DFT results

Q: What does r2SCAN give for TaNb<sub>2</sub>N<sub>3</sub> in No. 189?
A: The unit cell volume is 129.9 Å³, the number of atoms in the cell is 12 and the volume per atom is 10.82 Å³.

Q: What does r2SCAN+rVV10 give for KTl<sub>2</sub>NbS<sub>4</sub> in No. 31?
A: The unit cell volume (16 atoms) is 502.1 Å³.